triclinic Y2W2O13Te2 (space group No. 2)
functional: r2SCAN
ΔE_hull: 0.0 meV/atom
cohesive energy E_c: 5.87 eV per atom
crystal density: 6.64 g/cm3
formation enthalpy with spin-orbit coupling: -2.408 eV per atom

monoclinic InPd8Sb2 (space group No. 12)
functional: r2SCAN
stiffness coefficient c11: 165 GPa
stiffness coefficient c12: 117 GPa
stiffness coefficient c13: 106 GPa
stiffness coefficient c22: 179 GPa
stiffness coefficient c23: 133 GPa
stiffness coefficient c33: 220 GPa

monoclinic Zr4CO (space group No. 10)
functional: r2SCAN
L* (CIELAB colour): 73
color coordinate a*: 1
b* value: 5
chroma in the CIE L*a*b* colour space: 5

hexagonal Be2Fe (space group No. 189), NM calculation
functional: r2SCAN
crystal density: 4.69 g/cm3
cohesive energy E_c: 3.86 eV per atom
DOS at E_F: 0.482 per eV per atom
observed: Be2Fe (P63/mmc): density = 4.632 g/cm³ (X-ray density)

Bi2Si3O9 (space group P63/m), interstitial Bi, in the growth that favours it most
functional: r2SCAN with HSE06 band edges
remark: further charges may be stable
formation energy (charge -3, Fermi level at VBM): 19.17 eV

triclinic C13H10Cl2N2O (space group No. 2)
functional: HSE06
computed minimum direct band gap: 3.49 eV
computed E_g (with SOC): 3.46 eV

orthorhombic InLa2NaS5 (space group No. 36)
functional: r2SCAN
volume per atom: 23.3 Å³ per atom

monoclinic Bi2Ag5F12 (space group No. 12)
functional: r2SCAN shifted to the HSE06 gap
computed energy difference ΔE (absorption onset minus band gap): 0.04 eV
E_onset (direct absorption, α = 10/μm): 1.49 eV
ideal PCE at 0.5 μm absorber thickness (direct transitions only): 31.8 %